- Cr2Cu2SbS6 (space group C2/m): PBEsol cell volume V 455.6 Å³, number of formula units Z 2
- tetragonal W5Si3: HSEsol cell volume V 447.6 Å³, number of atoms in the cell 32
- strontium silicide Sr5Si4 (space group C2/m): r²SCAN volume of the unit cell (Z = 2) 530.8 Å³
- CsHf2(AsO4)3 (space group R-3c): r²SCAN conventional cell volume (hexagonal axes) 1754 Å³, number of formula units Z 6
- barium lead telluride BaPb3Te4 (space group Cmmm): r²SCAN cell volume V (Z = 2) 595.3 Å³, volume per atom 37.20 Å³
- nickel palladium germanide NiPdGe2 (space group Pmn21): r²SCAN conventional cell volume (8 atoms) 118.4 Å³
- Co2PtPd2Si5 (space group P4mm): PBEsol unit cell volume (10 atoms) 125.2 Å³
- TiBrI2 (space group Ama2): rVV10 (remark: doubtful) volume of the conventional unit cell (16 atoms) 529.3 Å³
- intermetallic Ti2VFe3 (space group P-3m1): PET-OMat-S (machine-learned potential) unit cell volume (6 atoms) 75.17 Å³, volume per atom 12.53 Å³
- intermetallic MnPd3Ag4 (space group Immm): r²SCAN conventional cell volume (Z = 2) 257.4 Å³
- intermetallic TiMoMn4 (space group F-43m): r²SCAN conventional cell volume 335.0 Å³, number of formula units Z 4
- Li3Lu3Zn2Ag (space group P-62m): r2SCAN+SOC unit cell volume (Z = 1) 181.9 Å³
- wurtzite GaP (space group P63mc): r²SCAN cell volume V 82.22 Å³, number of formula units Z 2
- strontium calcium molybdenum oxide SrCaMo2O8 (space group I-4): PET-OMAD-S (machine-learned potential) unit cell volume 325.3 Å³, number of formula units Z 2, volume per atom 13.56 Å³
- Ga5Sb4As (space group R3m): PBEsol volume of the unit cell (hexagonal axes) 822.5 Å³, number of formula units Z 3, volume per atom 27.42 Å³
- intermetallic Ni5AuSn6 (space group R-3): HSE06 unit cell volume (hexagonal axes) 640.0 Å³, number of formula units Z 3
- ScPS2Se2 (space group P1): PBEsol unit cell volume (6 atoms) 143.0 Å³, volume per atom 23.84 Å³
- HgAsSb (space group P3m1): LDA (remark: doubtful: it relaxed to a cell whose proportions differ from the given one's by over 8%) unit cell volume 72.23 Å³, number of atoms in the cell 3, volume per atom 24.08 Å³
- OsAsSe (space group P21/c): r²SCAN unit-cell volume 214.3 Å³, number of atoms in the cell 12
- spinel CdAl2O4: LDA unit cell volume 573.4 Å³, number of formula units Z 8
- rubidium bismuth chloride Rb3Bi2Cl9 (space group P321): r²SCAN unit cell volume (14 atoms) 478.4 Å³, volume per atom 34.17 Å³
- Mg6Se2TeS3 (space group P1): PBEsol volume of the conventional unit cell (Z = 1) 303.6 Å³
- intermetallic BaMg2Ag3 (space group P6/mmm): PET-OMat-S (machine-learned potential) cell volume 147.5 Å³, number of formula units Z 1
- lithium aluminum tungsten nitride LiAlW2N4 (space group Pnnm): r²SCAN cell volume V 145.0 Å³, number of atoms in the cell 16
- cerium hafnium oxide Ce2HfO6 (space group Immm): PBEsol conventional cell volume (Z = 2) 220.1 Å³
- iron aluminum silicide Fe17Al12Si11 (space group P4/mmm): r²SCAN volume of the unit cell 445.6 Å³, number of atoms in the cell 40
- InLiH2F2 (space group R3m): optB88-vdW conventional cell volume (hexagonal axes, Z = 3) 206.1 Å³, volume per atom 11.45 Å³
- cadmium zinc telluride CdZnTe2 (space group R3m): TM unit-cell volume (hexagonal axes) 371.9 Å³, number of formula units Z 3
- intermetallic Mn3Pd12Sn (space group P4/mmm): r²SCAN cell volume V (Z = 1) 242.4 Å³
- hexagonal Pd2Ge (space group P-62m): PBEsol unit-cell volume (Z = 3) 132.5 Å³
- LaAc(AsO4)2 (space group I-4m2): r²SCAN cell volume 373.2 Å³, number of atoms in the cell 24
- intermetallic V6Fe7 (space group R-3m): r²SCAN conventional cell volume (hexagonal axes) 480.5 Å³, number of formula units Z 3, volume per atom 12.32 Å³